DFT results

| formula | symmetry | functional | total magnetic moment per formula unit [μB] |
|---|---|---|---|
| barium niobium oxide Ba4Nb2O9 | P-62m, No. 189 | r²SCAN | 0.00 |
| molybdenum aluminum silicide MoAlSi | P3212, No. 153 | r²SCAN | 0.00 |